At the r2SCAN and r2SCAN+rVV10 level, C4H12AgNS5 [Cc, no. 9] (remark: signs depend on the cell's orientation) shows a Pockels coefficient (r33) of -3.52 pm/V, a Pockels coefficient (r31) of 2.67 pm/V, a Pockels coefficient (r53) of 2.22 pm/V, a Pockels coefficient (r11) of 1.96 pm/V, a Pockels coefficient (r23) of -1.20 pm/V and a Pockels coefficient (r21) of 0.69 pm/V.
At the r2SCAN and r2SCAN+rVV10 level, MgCd4S5 [I-4] (remark: signs depend on the cell's orientation) shows a Pockels coefficient (r41) of -2.08 pm/V, a Pockels coefficient (r63) of -2.04 pm/V, a Pockels coefficient (r51) of -1.54 pm/V and a Pockels coefficient (r13) of -1.52 pm/V.